First-principles data

GaAu12Mg3 (P4/mmm) / DFT-r2SCAN / average interband contribution to Im(ε) in the 800–2500 nm range: 23
Ir3RhZr2Si4 (P-4m2) / DFT-r2SCAN / average interband contribution to Im(ε) in the 800–2500 nm range: 27
Sn3AuSr2 (Fmmm) / DFT-r2SCAN / average interband contribution to Im(ε) in the 800–2500 nm range: 19
La3Pt8Bi (R3m) / DFT-r2SCAN / average interband contribution to Im(ε) in the 800–2500 nm range: 39
RuMn3Nb4 (Pmmm) / DFT-r2SCAN / average interband contribution to Im(ε) in the 800–2500 nm range: 28
Cu2Ni (Cmcm) / DFT-r2SCAN / average interband contribution to Im(ε) in the 800–2500 nm range: 42
CrTa3 (Immm) / DFT-r2SCAN / average interband contribution to Im(ε) in the 800–2500 nm range: 35
ZnPd3La2 (Fmmm) / DFT-r2SCAN / average interband contribution to Im(ε) in the 800–2500 nm range: 30
Cu3BaSb2 (C2/m) / DFT-r2SCAN / average interband contribution to Im(ε) in the 800–2500 nm range: 17
V (Pmma) / DFT-r2SCAN / average interband contribution to Im(ε) in the 800–2500 nm range: 36
NiTaGe (Pnma) / DFT-r2SCAN / average interband contribution to Im(ε) in the 800–2500 nm range: 30
InCu3Pd4 (P4/mmm) / DFT-r2SCAN / average interband contribution to Im(ε) in the 800–2500 nm range: 28
SnNbTiB (P-6m2) / DFT-r2SCAN / average interband contribution to Im(ε) in the 800–2500 nm range: 31
Sn4InAg3Ba2 (P-4m2) / DFT-r2SCAN / average interband contribution to Im(ε) in the 800–2500 nm range: 19
V4C2PS (P-6m2) / DFT-r2SCAN / average interband contribution to Im(ε) in the 800–2500 nm range: 47
GaCu2Sc3 (P-3m1) / DFT-r2SCAN / average interband contribution to Im(ε) in the 800–2500 nm range: 15